Calculated properties

formula; symmetry; functional; E_above_hull [meV atom⁻¹]; atomization energy per atom [eV atom⁻¹]; calculated density [g/cm^3]; energy of formation including the spin-orbit interaction [eV atom⁻¹]
ordered InI₀.₂₅Cl₀.₇₅; No. 65; r2SCAN+rVV10; 102; 2.78; 4.27; -0.776